Calculated properties

We ran GW (G0W0 from r2SCAN) on orthorhombic Ca3In2As4 in Pnnm, No. 58 and found that its calculated min. direct gap is 1.08 eV, its renormalisation factor Z at the valence-band maximum is 0.76, its renormalisation factor Z at the conduction-band minimum is 0.78, its calculated band-gap energy (incl. SOC) is 1.03 eV and its calculated lowest direct energy gap with spin–orbit effects is 1.03 eV.

When orthorhombic Ti3Pt5 in Fmmm, No. 69 is calculated with r2SCAN, the total magnetic moment per atom is 0.00 μB/atom.

We ran r2SCAN+rVV10 with HSE06 band edges on Cl vacancy in NbSeCl3 in P2/c (site 4g at 0.36 0.29 0.07, in the growth that favours it most) and found that its defect formation energy at mid-gap is 1.54 eV.

We ran r2SCAN on Er2SiO4Se in Pbcm and found that its electron effective mass m* is 1.50 m_e.

We ran r2SCAN on Hf3Pd4Bi2Sb2 in I-42m (at 300 K) and found that its frequency at which the normalised accumulated lattice thermal conductivity reaches 50% is 35 1/cm and its frequency at which the normalised accumulated lattice thermal conductivity reaches 90% is 84 1/cm.

We ran r2SCAN on BaV2SiO8 in P-3 (at 300 K) and found that its size of cubic forces relative to harmonic forces in per cent for classical thermal motion is 13, its four-phonon percentage of the total scattering rate of heat-carrying phonons is 13 and its percentage contribution of tunneling to thermal conductivity is 13.

We ran PBEsol on monoclinic CoPt2Si3 in P2_1/m, No. 11 and found that its V/N is 13.2 Å3/atom.

When rhombohedral Pm7RhBr12 in R-3, No. 148 is calculated with HSE06 (remark: 4f moments left out), the highest Pm on-site moment magnitude within atom-centered spheres is 0.18 Bohr magnetons.

When Hf2NiPd in C2/m is calculated with r2SCAN, the Fermi-level density of states g(EF) in the presence of SOC is 0.55 per eV per atom.

When NaLiB4O7 in Fdd2 is calculated with r2SCAN, the Vzz at the Na nucleus is 1.03 ×10²¹ V/m², the asymmetry parameter η of the Na EFG tensor is 0.97, the size of the Na NMR quadrupolar coupling CQ is 2.60 MHz, the highest Na NQR frequency is 1.49 MHz, the Vzz at the Li nucleus is 0.054 ×10²¹ V/m² and the asymmetry parameter η of the Li EFG tensor is 0.80.

When cubic Ba2NiTeO6 in Fm-3m, No. 225 is calculated with HSE06, the calculated energy gap is 3.35 eV.

When the (101) surface of AgAlSe2 in P42/m (4.3 Å film) is calculated with HSEsol, the surface ionization potential (IP) is 6.29 eV.

When hexagonal Mg2Ni12P7 in P-6, No. 174 is calculated with r2SCAN, the plasma frequency is 2.77 eV, the root mean square (RMS) electron velocity on the Fermi surface is 2.30 ×10⁵ m/s, the ρλ is 16.2 ×10⁻¹⁶ Ω m², the minimum plasma frequency is 2.37 eV, the ħω_p (max) is 3.43 eV and the resistivity scaling figure of merit ρλ for the best axis is 11.3 ×10⁻¹⁶ Ω m².

We ran r2SCAN on hexagonal Hf6NiP2 in P-62m, No. 189 and found that its average atomic basin volume of hafnium from Bader analysis is 16.3 Å^3, its average atomic basin volume of nickel from Bader analysis is 18.6 Å^3 and its average atomic basin volume of phosphorus from Bader analysis is 22.4 Å^3.

We ran r2SCAN+rVV10 on cubic Y2MnTe4 in Fd-3m, No. 227 and found that its F_vib(50 K) is 20 meV/atom, its F_vib(100 K) is 13 meV/atom, its F_vib(200 K) is -15 meV/atom, its F_vib(298 K) is -54 meV/atom, its F_vib(600 K) is -220 meV/atom and its F_vib(1000 K) is -499 meV/atom.

We ran r2SCAN shifted to the HSE06 gap on LiInSi in F-43m and found that its n(0) is 4.07, its ion-clamped dielectric constant is 16.6, its optical constant n at 589 nm is 5.25, its direct absorption onset at α = 1 μm⁻¹ is 1.27 eV, its calculated onset energy in excess of the band gap Eg is 0.74 eV and its direct absorption onset at α = 10 μm⁻¹ is 1.60 eV.